Computed values

crystal  symmetry  theory  energy of formation [eV/atom]
KNa2Sb  P-3m1  HSEsol  -0.51
tetragonal RuNi2Mo  P4/mmm  DFT-HSE06  0.26
orthorhombic MnMg2Se3  Imm2  DFT (LDA)  -0.80
rhombohedral Ti3Zn4Ge3O16  R32  DFT-HSE06  -2.18